DFT results

K2LiScI2Br4 (I4/m) / GGA-PBEsol / bulk modulus 20 GPa
triclinic C$_{20}$H$_{18}$N$_8$NiS$_4$ (P-1, triclinic) / r²SCAN+rVV10 shifted to the HSE06 gap / theoretical onset above band gap 0.08 eV / onset of direct absorption at 10 per μm 2.35 eV / direct absorption at 589 nm 0.00 per μm / efficiency of an ideal solar cell 0.5 μm thick by direct absorption 15.9 %
monoclinic Zn$_2$PdCl$_6$ (C2/c, monoclinic) / r²SCAN with spin–orbit coupling / valence spin splitting 0.00 meV / valence spin splitting coefficient α 0.00 eV Å / conduction spin splitting 0.00 meV / conduction spin splitting coefficient α 0.00 eV Å
orthorhombic CaAgBi (Pnma, orthorhombic) / r²SCAN+rVV10 / density 7.57 g/cm³ / cohesive energy 3.28 eV/atom / states at Fermi level 0.005 per eV per atom
trigonal RbInSnBr$_6$ (P312, trigonal) / GGA-PBEsol (remark: without LO-TO splitting) / top optical phonon 178 cm⁻¹
orthorhombic Zr$_5$Si$_2$Bi$_2$ (Cmce, orthorhombic) / r²SCAN / permittivity at 633 nm (ε1) 3.1 / permittivity at 633 nm (ε2) 16
glassy SiBaMgO$_x$N$_y$ (Si:Ba:Mg = 59:28:13, O:N = 57:43) / r²SCAN+rVV10 (remark: a learned potential made the glass; this method failed its lab check; its conductivities tend to be low) / Allen-Feldman thermal conductivity (100 K) 0.324 W/(m K) / Allen-Feldman thermal conductivity (150 K) 0.452 W/(m K) / Allen-Feldman thermal conductivity (200 K) 0.543 W/(m K) / Allen-Feldman thermal conductivity (250 K) 0.609 W/(m K) / Allen-Feldman thermal conductivity (400 K) 0.723 W/(m K) / Allen-Feldman thermal conductivity (500 K) 0.762 W/(m K)
orthorhombic Ca$_2$PbO$_4$ (Pbam, orthorhombic) / r²SCAN / electrons per atom (filled shells, Pb 6s) 1.0 / band centre from the valence band top (filled shells, Pb 6s) -6.42 eV / electrons per atom (filled shells, Pb 6p) 0.9 / band centre from the valence band top (filled shells, Pb 6p) -2.91 eV / electrons per atom (filled shells, O 2p) 5.1 / band centre from the valence band top (filled shells, O 2p) -1.47 eV
hexagonal BaSrAu$_4$ (P6/mmm, hexagonal) / r²SCAN / bulk modulus 55 GPa
trigonal CsAlAsH (P3m1, trigonal), +2.4% equibiaxial strain in (0001) / DD-r²SCANH / theoretical smallest direct gap 2.859 eV
CsCuH2 (R-3m) / r²SCAN / hole mass (in the ab plane) 4.5 m_e / hole mass (along c) 7.0 m_e
α-Sr2VO4 (I4/mmm), +3% biaxial strain in the (001) plane, other dimensions held / rMS-RPBEl / density of states within about 0.2 eV of the Fermi level 0.487 states/eV per atom / spin polarisation near the Fermi level 99.98 % / largest spin moment on one atom 1.020 μB / energy relative to the unstrained cell 18.76 meV/atom / mean in-plane stress, positive in tension 6.188 GPa
monoclinic NaPb$_2$IO$_6$ (P2$_1$/c, monoclinic) / r²SCAN / static permittivity 37.6
cubic TiRuAl$_2$ (F-43m, cubic) / r²SCAN / electron density of states mass 1.4 m_e / effective density of conduction states at 300 K 4.3e+19 per cm³ / distance to the next conduction band 0.69 eV / hole mass 0.71 m_e / hole density of states mass 2.9 m_e / effective density of valence states at 300 K 1.2e+20 per cm³
Rb2K2OI2 (I4/mmm), O vacancy / r²SCAN+rVV10 with HSE06 band edges (remark: further charges may be stable) / unpaired electrons (charge +2) 0.00 / unpaired electrons (charge +1) 1 / unpaired electrons (charge 0) 0.00
orthorhombic YAu$_7$Zn$_5$ (Imm2, orthorhombic) / r²SCAN / states at Fermi level with spin-orbit coupling 0.32 per eV per atom